Formula; Symmetry; Case; Theory; Remark; Result
Sr3AlN3; P6_3/m; absolute temperature 300 K; DFT-r2SCAN; -; "frequency below which heat is carried in 100 nm grains (50%) 71 cm-1; frequency below which heat is carried in 100 nm grains (90%) 168 cm-1"
Cu2SnTe3; Imm2; -; DFT-HSE06; doubtful; computed band gap 0.28 eV
Al(111) in contact with WSi2(101); -; -; r²SCAN+rVV10; -; "work of separation 2.38 J/m²; work of adhesion (at most twice the metal's surface energy) 2.06 J/m²; contact angle 0 degrees; spacing 1.95 Å"
ordered LaIn0.5Ga0.5; P4/mmm; (100) slab, terminated by InGa over 2 La; DFT-r2SCAN; -; work function 4.22 eV
RuCoGaGe; F-43m; (110) slab, d_slab = 6.2 Å; AM05; -; density of states within about 0.2 eV of the Fermi level 0.855 states/eV per atom
Ca2MnPd3Ge4; P-4m2; -; r²SCAN with spin–orbit coupling; -; spin magnetisation 0.21 T
ordered AlP0.5As0.5; P-4m2; -; GFN1-xTB (tight binding); -; volume 21.4 Å³/atom
Ca2Mg3In; R-3m; -; DFT-r2SCAN; -; volume 27.2 Å³/atom
YZrRu2; P4/mmm; recoil-free γ-ray resonance absorption by ruthenium-99; DFT-r2SCAN; -; "isomer shift against Ru metal (Ru) -0.11 mm/s; quadrupole coupling (Ru) 0.05 mm/s; field gradient Vzz (Ru) 0.59 ×10²¹ V/m²; field gradient's asymmetry (Ru) 0.00"
Ag2NiRhF8; P2/m; -; DFT-r2SCAN; -; "nearest neighbours (Ni–F) 1.89 Å; nearest neighbours (Rh–F) 1.97 Å; nearest neighbours (Ag–F) 2.25 Å"
cubic perovskite SrTaO3; Pm-3m; -; DFT-r2SCAN; metallic, and in good metals electrons carry most of the heat; "bulk over shear modulus 2.27; longitudinal sound speed 6.30 km/s; transverse sound speed 3.32 km/s; mean sound speed 3.71 km/s; Debye temperature 468 K; minimum lattice thermal conductivity 1.3 W/(m K)"
BaCrSbO6; P312; -; r²SCAN+U; -; "field gradient Vzz (O) 5.66 ×10²¹ V/m²; field gradient's asymmetry (O) 0.61; quadrupole coupling size (O) 3.50 MHz; highest NQR line (O) 0.988 MHz"
Pr3Rh2Sn2; Pbcm; (001) surface; DFT-r2SCAN; -; surface energy 1.09 J/m2
VMoN2; Pnnm; -; DFT-PBEsol; -; formation energy -0.93 eV/atom
PbCd3SeTe3; R3m; -; DFT-r2SCAN; -; "lattice constant a 4.654 Å; lattice constant c 46.74 Å; density 5.718 g/cm³; mean distance to the nearest neighbour 2.813 Å"
Ag5O2(PO4)2; P-1; -; DFT-r2SCAN; -; formation energy -1.09 eV/atom
PbMnPuO6; P-31c; -; DFT-r2SCAN; -; "sizes of spin moments (with spin-orbit coupling, Mn) 2.44 μB; sizes of spin moments (with spin-orbit coupling, Pu) 1.95 μB; net spin moment (with spin-orbit coupling) 4.88 μB per formula unit"
Sr2YAlS5; Cmc2_1; (010) slab, terminated by S over S, from the bulk band edges; DFT-r2SCAN; -; surface electron affinity 4.38 eV
Li2BaZrS4; I-42m; -; r²SCAN shifted to the HSE06 gap; -; "refractive index at long wavelengths 2.19; electronic permittivity 4.82; refractive index at 589 nm 2.30; birefringence at long wavelengths 0.017; birefringence at 589 nm 0.022; Abbe number 16"
Sr3NiTa2O9; P-3m1; -; r²SCAN+U and HSE06; -; "electronic permittivity 4.11; ionic permittivity 32.8; refractive index 2.03; birefringence 0.013; reflectance below the gap 0.115; electronic polarisability 23.3 Å³ per formula unit"
SrHgPb; P6_3mc; -; r²SCAN+rVV10; -; "density 9.22 g/cm³; energy above competing phases -40 meV/atom; cohesive energy 2.53 eV/atom; states at Fermi level 0.11 per eV per atom"
BaIr2O5; Imma; -; DFT-r2SCAN; -; computed band gap 0.00 eV
Sr3VPO8; R3m; at 10 GPa; DFT-HSE06; without LO-TO splitting; highest zone-center phonon frequency 1087 cm-1
SrZrO3; Pnma; -1.2% uniaxial strain along [100]; DFT-HSE06; -; "longest distance from O to its first shell of neighbours 2.098 Å; mean transverse strain 0.327 %"
Rb2GeAs2; Ibam; -; r²SCAN+rVV10 shifted to the HSE06 gap; -; "computed onset above band gap 0.31 eV; onset of direct absorption at 10 per μm 2.23 eV; direct absorption at 589 nm 3.6 per μm; efficiency of an ideal solar cell 0.5 μm thick by direct absorption 19.3 %"
Pd7AuAl8; Cm; -; DFT-PBEsol; -; volume 15.3 Å³/atom
HfTaNbWC4; Cm; uniaxially strained by -1% along [001]; DFT-HSE06; -; computed band gap 0.00 eV
Mg4PtZn3; P4/mmm; -; DFT-r2SCAN; elastically unstable; "elastic constant (C11) 70.2 GPa; elastic constant (C12) 72.4 GPa; elastic constant (C13) 65.6 GPa; elastic constant (C33) 68.8 GPa; elastic constant (C44) 62.4 GPa; elastic constant (C66) 63.1 GPa"
BaNd2PtO5; P4/mbm; (100) slab, terminated by Nd over 2 O; DFT-r2SCAN; "The ionisation energy lies outside the usual range, so it may be wrong; 4f levels left out"; "empty surface states below conduction bottom 2.23 eV; tensile surface stress averaged over directions 0.4 N/m"
La2Mg3Zn2; C2/m; -; DFT-r2SCAN; -; bulk modulus 44 GPa
NbS2; P-6m2; -; DFT (LDA); -; "density of states within about 0.2 eV of the Fermi level 0.901 states/eV per atom; mean Fermi velocity 2.362 10⁵ m/s"
Ti4IrRh3As4; P-43m; -; DFT-HSE06; -; "computed smallest direct gap 1.707 eV; hole mass (harmonic mean over directions) 0.487 m_e"